Calculated properties

1. Cu2 Hf1 O3 (P2₁/c, No. 14): DFT-r2SCAN conventional cell volume (Z = 8) 620.6 Å³
2. Ba2 Ca1 S6 Sc2 (C2/c, No. 15): DFT-r2SCAN cell volume V 1074 Å³, number of atoms in the cell 44
3. Al2 Ru1 (I4/mmm, No. 139): revTPSS cell volume V 82.26 Å³, number of atoms in the cell 6
4. As1 Ba2 In1 O6 (Fm3̄m, No. 225): LAK conventional cell volume (Z = 4) 541.3 Å³